La1 O9 Ta2 V1 (Pna2<sub>1</sub>) / r2SCAN meta-GGA / unit-cell volume 605.8 Å³ / number of formula units Z 4
Cd3 Hg2 Se5 (Imm2) / Stillinger-Weber (force field) / volume of the conventional unit cell 557.4 Å³ / number of atoms in the cell 20
cerussite (lead carbonate) / revPBE / cell volume (Z = 4) 296.6 Å³
Zr2Ni3 (Cmce) / r2SCAN+rVV10 / unit cell volume (20 atoms) 300.8 Å³
Mo2 Pd1 V3 (P4/mmm) / DFT (PBEsol) / cell volume 84.33 Å³ / number of formula units Z 1
Hf1 Pb1 Se3 Te1 (P3m1) / rVV10 / volume of the conventional unit cell (6 atoms) 172.4 Å³
antiperovskite Lu<sub>3</sub>InN / BEEF-vdW / unit cell volume 104.0 Å³ / number of atoms in the cell 5
baddeleyite-type scandium oxyfluoride / r2SCAN meta-GGA / unit cell volume 137.0 Å³ / number of atoms in the cell 12
Cu3 Ni1 Sn4 Sr2 (P-4m2) / r2SCAN meta-GGA / cell volume V 218.3 Å³ / number of formula units Z 1
As1 Au3 Bi3 La3 (R3c) / HSE06 hybrid DFT / cell volume (hexagonal axes) 1604 Å³ / number of formula units Z 6
Ir4Al5 (P-1) / BEEF-vdW / conventional cell volume (9 atoms) 131.7 Å³
Dy1 O6 Pb2 Sb1 (R3) / r2SCAN meta-GGA / unit cell volume (hexagonal axes, Z = 3) 437.1 Å³